compound & space group & case & theory & remark & result \\
\hline
(001)-oriented ordered InSb$_{0.5}$As$_{0.5}$ surface & P$\bar{4}$m2 & Sb termination above In & r2SCAN+rVV10 & - & work function φ 5.34 eV \\
InO$_{6}$PZn$_{2}$ & C2/c & - & r2SCAN & - & linear pressure coefficient of E$_{g}$ 17.0 meV/GPa; theoretical band gap volume deformation potential -2.09 eV; theoretical derivative of the smallest direct gap with respect to ln V -2.01 eV; bulk modulus (K) 123 GPa \\
Mg$_{0.875}$Ag$_{0.125}$Te & P6$_{3}$mc & statistically disordered mixed crystal & r2SCAN+rVV10 & - & enthalpy of mixing 32.3 meV/atom; Ω (regular solution model) 0.591 eV per shared site; total spin moment per atom 0.01 μB per atom; mass density 4.07 g/cm^3; relative volume deviation from Vegard's law 0.7 % \\
AgGeNO & Pmmn & - & HSE06 & doubtful: it relaxed to a cell whose proportions differ from the given one's by over 8%; without LO-TO splitting & highest Γ-point phonon frequency 794 cm^-1 \\
Al$_{2}$CMo$_{3}$ & P4$_{1}$32 & point defect Cd$_\text{Mo}$, 1 of 12 replaced & PBEsol & - & density of electronic states g(E) within roughly 0.4 eV on either side of the Fermi level 0.588 states/eV per atom \\
CSi3 & Cmcm & - & PBEsol & without LO-TO splitting & highest Γ-point phonon frequency 743 cm^-1 \\
potassium lutetium double phosphate (K$_{3}$Lu(PO$_{4}$)$_{2}$) & P$\bar{3}$ & - & r2SCAN & - & principal component of the electric field gradient at the phosphorus site -2.65 ×10²¹ V/m²; EFG asymmetry parameter η at the P site 0.21 \\
In4AsS3 & I4/mmm & - & r2SCAN & - & second-order elastic constant C$_{11}$ 110 GPa; second-order elastic constant C$_{12}$ 48.3 GPa; second-order elastic constant C$_{13}$ 46.4 GPa; second-order elastic constant C$_{33}$ 118 GPa; second-order elastic constant C$_{44}$ 27.0 GPa; second-order elastic constant C$_{66}$ 27.2 GPa \\
Li$_{4}$O$_{5}$U & I4/m & - & r2SCAN & - & second-order elastic constant C$_{16}$ -24.2 GPa \\
Ba3Ge5Si & P31m & - & r2SCAN+rVV10 & - & bulk modulus B$_{0}$ 51 GPa \\
nickel tetrachloroaluminate (NiAl$_{2}$Cl$_{8}$) & C2/c & - & r2SCAN+U+rVV10 & - & first-neighbor distance r(Al–Cl) 2.09 Å; first-neighbor distance r(Ni–Cl) 2.41 Å \\
RuWO5 & Amm2 & - & HISS & - & cell volume per atom 12.6 A^3/atom \\
AgCu$_{2}$S$_{4}$Si & I$\bar{4}$2m & - & HSE06 & - & theoretical band gap E$_{g}$ 0.00 eV \\
(112)-oriented CuGa$_{5}$Ti$_{2}$ surface & P4/mmm & - & RPBE & - & RPBE-calculated hydrogen adsorption energy ΔE_H* -0.25 eV \\
CoInLa$_{5}$ & P4/mmm & - & r2SCAN & - & cell volume per atom 30.4 A^3/atom \\
PdPtW & Imm2 & - & PBEsol & - & formation energy per atom -0.27 eV/atom \\
P-3c1 Mg4Nb2O9(0001) on P-3m1 Ag2BaS2(0001) & - & - & r2SCAN+rVV10 & - & ideal work of separation (W$_{sep}$) 1.02 J/m^2; shortest nearest-neighbour distance across the interface 2.40 Å; interface dipole -0.82 eV \\
barium telluride (BaTe) & P6$_{3}$/mmc & point defect F$_\text{Te}$, growth conditions giving the lowest defect formation energy & r2SCAN+rVV10 with HSE06 band edges & - & defect formation energy E^f for a mid-gap Fermi level 0.49 eV \\
a-(SiO$_{2}$)$_{0.66}$(GeO$_{2}$)$_{0.34}$ & - & - & r2SCAN & a learned potential made the glass & static relative permittivity ε$_{r}$ 4.477 \\
AuCsKP & P2$_{1}$/m & - & r2SCAN+rVV10 & - & absolute value of the nuclear quadrupole coupling constant of potassium 1.15 MHz; highest pure quadrupole resonance frequency of potassium 0.578 MHz; principal component of the electric field gradient at the phosphorus site -3.47 ×10²¹ V/m²; EFG asymmetry parameter η at the P site 0.31 \\
tetragonal Ca$_{2}$ZnN$_{2}$ (001)/rhombohedral GaF$_{3}$ (01$\bar{1}$2) junction & - & - & r2SCAN+rVV10 with HSE06 band edges & - & band offset VBM(Ca$_{2}$ZnN$_{2}$) − VBM(GaF$_{3}$) 7.18 eV; band offset CBM(Ca$_{2}$ZnN$_{2}$) − CBM(GaF$_{3}$) 1.02 eV \\
inverse Heusler CoFe$_{2}$Ti & - & - & r2SCAN & - & CIE L* 80; CIE 1976 a* coordinate -4; b* (CIELAB color) 3; C* 5 \\
SnV$_{3}$ & Cmcm & - & r2SCAN & the magnetic order is undecided & net spin moment 0.00 μB per atom \\
Hg$_{10}$PbS$_{8}$TcTe$_{4}$ & P1 & - & r2SCAN+rVV10 & - & bulk modulus B$_{0}$ 30 GPa \\